First-principles data

Q: What does r²SCAN give for orthorhombic ordered Zr₀.₂₅Ti₀.₇₅N [Cmmm]?
A: The vibrational entropy (50 K) is 0.8 J/(mol K), the vibrational entropy (100 K) is 5.8 J/(mol K), the vibrational entropy (200 K) is 20.2 J/(mol K), the vibrational entropy (298 K) is 33.6 J/(mol K), the vibrational entropy (600 K) is 63.4 J/(mol K) and the vibrational entropy (1000 K) is 87.8 J/(mol K).

Q: What does r2SCAN+U give for SrNi(SO4)2 [R-3]?
A: The vibrational entropy (50 K) is 16 J/(mol K), the vibrational entropy (100 K) is 59 J/(mol K), the vibrational entropy (200 K) is 145 J/(mol K), the vibrational entropy (298 K) is 216 J/(mol K), the vibrational entropy (600 K) is 376 J/(mol K) and the vibrational entropy (1000 K) is 514 J/(mol K).

Q: What does r²SCAN give for tetragonal AgMn₂InS₄ [I4̄2m]?
A: The vibrational entropy (50 K) is 44.0 J/(mol K), the vibrational entropy (100 K) is 104.0 J/(mol K), the vibrational entropy (200 K) is 203.2 J/(mol K), the vibrational entropy (298 K) is 273.6 J/(mol K), the vibrational entropy (600 K) is 406.4 J/(mol K) and the vibrational entropy (1000 K) is 507.2 J/(mol K).